First-principles data

[GGA-PBEsol] Na2PbGeTe2Se2 (Fmm2, no. 42): formation enthalpy = -0.56 eV atom⁻¹
[r²SCAN] Mg2Ag2Zn3 (C2/m, no. 12) (remark: metallic, and in good metals electrons carry most of the heat): B/G = 2.95, longitudinal elastic wave velocity (v_l) = 4.02 km/s, transverse sound velocity = 1.94 km/s, Debye velocity = 2.18 km/s, Debye temperature = 251 K, lower limit of lattice thermal conductivity = 0.66 W/m-K
[r²SCAN] Ta2N (P-31m, no. 162), (11-21)-oriented surface, terminated by half a layer of N, with 3 Ta beneath: outward displacement of the outermost N atoms relative to the slab centre = -0.18 Å
[r²SCAN] Sc3SiC3 (Cmcm, no. 63): Drude plasma frequency = 2.53 eV, rms band velocity at the Fermi level = 3.61 ×10⁵ m/s, product of resistivity and mean free path = 28.1 ×10⁻¹⁶ Ω m², smallest principal plasma frequency = 1.52 eV, largest intraband plasma frequency = 3.72 eV, best-axis ρλ = 13.2 ×10⁻¹⁶ Ω m²